Computed values

With r²SCAN+rVV10, we obtain for PbGeI₃ (P3̄m1) a unit cell volume of 390.1 Å³, a number of formula units Z of 2 and a volume per atom of 39.01 Å³. With PBEsol, we obtain for SnGe₂SiO₈ (Cmm2) a unit cell volume of 232.1 Å³ and a number of atoms in the cell of 24. Calculations on MnGaSe₂I (P2/m) with r²SCAN yield a unit cell volume of 136.5 Å³, a number of formula units Z of 1 and a volume per atom of 27.31 Å³. Calculations on Tl₄As₃Bi (P4̄3m) with PBEsol yield a unit cell volume (Z = 1) of 261.5 Å³. Calculations on La6RhPd5 (Immm) with r²SCAN yield a unit cell volume (24 atoms) of 584.4 Å³. With r²SCAN0, we obtain for Na₂SiSeO₆ (R3) a unit cell volume (hexagonal axes, Z = 3) of 306.8 Å³. Calculations on SnP₂ (Pa3̄) with PBEsol yield a unit cell volume (12 atoms) of 249.4 Å³. Calculations on KCd₂SbSe₄ (C2) with r²SCAN+rVV10 yield a unit cell volume of 444.8 Å³, a number of formula units Z of 2 and a volume per atom of 27.80 Å³. Calculations on Ba₄Sr₃MgSi₄ (Pm) with MACE-MPA-0 (machine-learned potential) yield a unit cell volume (12 atoms) of 402.9 Å³. With PBE, we obtain for LuCdSn (F-43m) a unit cell volume (Z = 4) of 324.2 Å³. Calculations on Gd₂Zn(SO₄)₂(TeO₃)₂ (P1̄) with r²SCAN yield a unit cell volume of 291.9 Å³ and a number of formula units Z of 1. With PET-OMat-S (machine-learned potential), we obtain for TaAu₂Cu (P4/mmm) a unit cell volume (4 atoms) of 65.10 Å³. Calculations on SrPd₂Al₅ (P4mm) with r²SCAN yield a unit cell volume (8 atoms) of 155.2 Å³. Calculations on Ba₄CaTe₅ (I4/mmm) with HSE06 yield a unit cell volume of 833.6 Å³ and a number of formula units Z of 2. Calculations on Rh₃Pd (I4/mmm) with CHGNet 0.3.0 (machine-learned potential) yield a unit cell volume of 116.4 Å³ and a number of formula units Z of 2. With PBEsol, we obtain for USn3 (Pm-3m) (remark: not the ground state) a unit cell volume of 93.73 Å³ and a number of atoms in the cell of 4. Calculations on Ni₂Te (Cmcm) with LDA yield a unit cell volume of 194.4 Å³, a number of atoms in the cell of 12 and a volume per atom of 16.20 Å³. With PBEsol, we obtain for MnCo6Pt (Pmm2) (remark: doubtful) a unit cell volume (8 atoms) of 88.10 Å³. Calculations on CoHf₂Te₂ (C2/m) with r²SCAN+rVV10 yield a unit cell volume of 246.1 Å³ and a number of formula units Z of 2. Calculations on RuCo2Cu2Al5 (Amm2) with HSE12s (remark: doubtful) yield a unit cell volume (20 atoms) of 259.8 Å³ and a volume per atom of 12.99 Å³. With PBEsol, we obtain for YC₂ (Fmmm) a unit cell volume (Z = 4) of 161.5 Å³. Calculations on InGaAl₂N₄ (Pm) with PBEsol yield a unit cell volume of 189.0 Å³ and a number of formula units Z of 2. Calculations on β-Ga₂Se₃ (Cc) with r²SCAN yield a unit cell volume of 503.6 Å³ and a number of formula units Z of 4. With PBE+D3(BJ), we obtain for NbWS3Se (P3m1) a unit cell volume (6 atoms) of 111.5 Å³ and a volume per atom of 18.59 Å³. Calculations on M'-LuTaO₄ with MACE-MPA-0 (machine-learned potential) yield a unit cell volume of 151.5 Å³, a number of atoms in the cell of 12 and a volume per atom of 12.63 Å³. Calculations on Pb6S5Se (P2/m) with PBE yield a unit cell volume of 330.9 Å³ and a number of atoms in the cell of 12. Calculations on Ba2CaTcO6 (I4/m) with SevenNet-0 (machine-learned potential) yield a unit cell volume (20 atoms) of 303.8 Å³ and a volume per atom of 15.19 Å³. With GAM, we obtain for YSi₃ (Pm3̄m) a unit cell volume of 58.79 Å³ and a number of formula units Z of 1. Calculations on Pt₅Li₄ (I4/mmm) with PET-OMat-S (machine-learned potential) yield a unit cell volume of 265.3 Å³, a number of atoms in the cell of 18 and a volume per atom of 14.74 Å³. Calculations on RbMn₄AsTe₃ (Amm2) with r²SCAN+rVV10 yield a unit cell volume of 563.0 Å³ and a number of formula units Z of 2. Calculations on ScHf₃S₆ (C2/m) with r²SCAN+rVV10 yield a unit cell volume (Z = 2) of 398.2 Å³ and a volume per atom of 19.91 Å³. With HSE06, we obtain for Mg2Hg2Se3Te (P3m1) a unit cell volume of 236.7 Å³, a number of formula units Z of 1 and a volume per atom of 29.59 Å³.